compound & space group & functional & result \\
\hline
Rb$_{4}$ZnSb$_{2}$ & R-3m & B1WC & volume of the conventional unit cell (hexagonal axes) 973.0 Å³; number of atoms in the cell 21; volume per atom 46.33 Å³ \\
LaB$_{5}$C & P4mm & GGA-PBE & volume of the conventional unit cell 68.55 Å³; number of atoms in the cell 7; volume per atom 9.793 Å³ \\